First-principles data

Calculations on double perovskite La2MgIrO6 with r²SCAN yield an other spins edge below the valence band top of 0.14 eV and an other spins edge above the conduction band bottom of 2.67 eV. Calculations on Rb3Y3PuS8 (space group R-3m, no. 166) with r2SCAN+rVV10 yield an other spins edge below the valence band top of 0.47 eV and an other spins edge above the conduction band bottom of 1.15 eV. Calculations on Ba7CaIr2O12 (space group R32) with r²SCAN yield an other spins edge below the valence band top of 0.15 eV and an other spins edge above the conduction band bottom of 1.87 eV. With r2SCAN+rVV10, we obtain for C22H22CuN8O4 (space group P-1, no. 2) an other spins edge below the valence band top of 0.23 eV and an other spins edge above the conduction band bottom of 0.67 eV. With r2SCAN+U, we obtain for LaCoAsO6 (space group C2, no. 5) an other spins edge below the valence band top of 0.16 eV and an other spins edge above the conduction band bottom of 0.22 eV. With r2SCAN+U, we obtain for FrWF6 (space group C2/c, no. 15) an other spins edge below the valence band top of 3.71 eV and an other spins edge above the conduction band bottom of 0.47 eV. With r2SCAN+rVV10, we obtain for C10H10CuN2O6P2 (space group P-1, no. 2) an other spins edge below the valence band top of 0.16 eV and an other spins edge above the conduction band bottom of 1.18 eV.